Computed values

r2SCAN with HSE06 band edges run on Sr2Bi2O7 (Imma, orthorhombic), native Sr interstitial, Δμ from equilibrium with the host's decomposition products (remark: further charges may be stable) finished: formation energy with Fermi level at valence band top (charge 0) = 3.20 eV
vdW-DF-C09 run on VNbWC3 (I4mm, tetragonal), ε_[100] = +1%, uniaxial finished: computed band gap = 0.00 eV
r2SCAN run on Na2PtS2 (Cmc21) finished: gap slope with pressure = 15.6 meV/GPa, computed gap slope with log volume = -0.66 eV, computed least direct gap slope with log volume = -0.64 eV, hydrostatic bulk modulus = 42.1 GPa
r2SCAN run on NiRh4In5 (P4/mmm, tetragonal) finished: reflectance (450 nm) = 42 %, reflectance (550 nm) = 47 %, reflectance (633 nm) = 50 %, reflectance (650 nm) = 50 %